Simulation summary

- AuBi₃ (P4/mmm): LDA cell volume V 116.9 Å³, number of formula units Z 1
- HfTi₃Si₄ (Pm): PET-OMat-S (machine-learned potential) cell volume V 124.4 Å³, number of formula units Z 1